First-principles data

Task: estimate the r2SCAN result for Li2ZrSe3 (C2/m).
Answer: compression modulus 42 GPa

Q: What does r2SCAN+rVV10 give for Zn(AsF6)2 (P-1)?
A: The bandgap pressure coefficient αP is 34.7 meV/GPa, the computed volume deformation potential of the band gap aV is -0.95 eV, the computed rate of change of the minimum vertical gap with the natural logarithm of volume is -1.50 eV and the K is 27.3 GPa.

Task: estimate the r2SCAN result for the (001) surface of FeCoSn₂ (P2/m) (a half layer of CoSn termination above Sn and FeCo).
Answer: work function Φ 4.43 eV

Q: What does r2SCAN give for LaGeSi (Immm)?
A: The real relative permittivity (n² − k²) at 633 nm is -4.2 and the imaginary part of the dielectric function at 633 nm is 18.